First-principles data

Co3Rh4Be3 (space group P4/mmm) by PBEsol → unit cell volume (Z = 1) 108.4 Å³
Al4 As5 In2 N1 (space group P3m1, No. 156) by PET-MAD-S 1.6 (machine-learned potential) → unit cell volume 268.4 Å³, number of formula units Z 1, volume per atom 22.37 Å³
Mg1 Pt6 Sn1 (space group P4/mmm, No. 123) by MACE-MPA-0 (machine-learned potential) → unit cell volume (Z = 1) 128.8 Å³, volume per atom 16.10 Å³
Al1 Cu4 Ga3 O8 (space group C2/m, No. 12) by r2SCAN → conventional cell volume (32 atoms) 342.6 Å³
2H-LiNbSe2 (space group P63/mmc) by r2SCAN+rVV10 → volume of the conventional unit cell 143.8 Å³, number of atoms in the cell 8, volume per atom 17.97 Å³
K3 Na1 O6 Se2 (space group P-3, No. 147) by PBEsol → unit cell volume 205.5 Å³, number of formula units Z 1
ternary skutterudite Rh2Ge3S3 (space group R-3, No. 148) by r2SCAN → conventional cell volume (hexagonal axes) 1725 Å³, number of formula units Z 12, volume per atom 17.97 Å³
B1 Sb1 (space group P63/mmc, No. 194) by rev-vdW-DF2 → unit cell volume (Z = 2) 92.84 Å³
La2ScAlS6 (space group P4/mmm) by PBEsol → unit cell volume (10 atoms) 210.5 Å³
In1 Nb1 Te4 (space group Imma, No. 74) by PBEsol → volume of the conventional unit cell (24 atoms) 722.7 Å³
Mo1 S1 Ta1 (space group P4/nmm, No. 129) by r2SCAN+rVV10 → unit cell volume 102.1 Å³, number of atoms in the cell 6
Au5 S4 Sb1 (space group P1, No. 1) by r2SCAN+rVV10 → unit cell volume (10 atoms) 233.1 Å³
Ge3 Y5 (space group P63/mcm, No. 193) by SevenNet-0 (machine-learned potential) → conventional cell volume 407.4 Å³, number of atoms in the cell 16, volume per atom 25.46 Å³
Si3H (space group R-3m) by r2SCAN+rVV10 → cell volume V (hexagonal axes, Z = 6) 429.4 Å³
NaCmMo2O8 (space group I-4, No. 82) by r2SCAN → unit-cell volume (24 atoms) 316.8 Å³
Ac3 Ge1 Na1 S3 (space group Pm-3m, No. 221) by r2SCAN → unit-cell volume 239.9 Å³, number of formula units Z 1, volume per atom 29.99 Å³
CdHgSSe (space group R3m) by revPBE → conventional cell volume (hexagonal axes) 341.1 Å³, number of atoms in the cell 12
Ga7GeTcSi7O28 (space group P1) by r2SCAN → cell volume V (44 atoms) 493.7 Å³, volume per atom 11.22 Å³
Sc2GeSe4 (space group Fd-3m) by r2SCAN+rVV10 → cell volume 1425 Å³, number of formula units Z 8
Cr1 Fe2 P12 (space group P21/c, No. 14) by PBE → volume of the conventional unit cell 448.2 Å³, number of atoms in the cell 30, volume per atom 14.94 Å³
Nb2Au (space group I4/mcm) by SevenNet-l3i5 (machine-learned potential) → conventional cell volume 229.9 Å³, number of atoms in the cell 12, volume per atom 19.16 Å³
C1 V1 Zr2 (space group P63/mmc, No. 194) by r2SCAN+D3(BJ)-ATM → unit cell volume 132.0 Å³, number of atoms in the cell 8
In2PAs (space group P-4m2) by GFN1-xTB (tight binding) → cell volume 109.0 Å³, number of atoms in the cell 4, volume per atom 27.24 Å³
Cd2Be2STe3 (space group P3m1) by vdW-DF3-opt1 → unit cell volume 205.9 Å³, number of formula units Z 1